First-principles data

We ran PBEsol+DMFT on orthorhombic intermetallic Y2Ni2Ga [No. 71] and found that its Sommerfeld constant is 8.090 mJ/(mol K²). We ran PBEsol+DMFT on trigonal Ni5Co2SiGe3 [No. 156] (+3.6% shear deformation between [1-100] and [11-20]) and found that its Sommerfeld constant is 18.35 mJ/(mol K²). We ran PBEsol+DMFT on monoclinic titanium niobium carbide (Ti2Nb2C3) [No. 12] and found that its Sommerfeld constant is 5.957 mJ/(mol K²). When cubic intermetallic Ta6PdGa [No. 200] is calculated with PBEsol+DMFT, the Sommerfeld constant is 34.096 mJ/(mol K²).